DFT results

Calculations on ZnAl2Se4 (I-42m) with HSE06 hybrid DFT yield a unit cell volume of 338.5 Å³ and a number of formula units Z of 2.
Calculations on Nb2W2S3Se4Te (Cm) with r2SCAN+D3(BJ) yield a unit cell volume of 503.0 Å³ and a number of atoms in the cell of 24.